Calculated properties

Crystal & Space group & Functional & Inverse range of the screening [Å⁻¹] \\
\hline
tetragonal Ag$_{2}$HgGeSe$_{4}$ & I$\bar{4}$ & a fit to the RPA's screening (on r2SCAN's bands) & 1.17 \\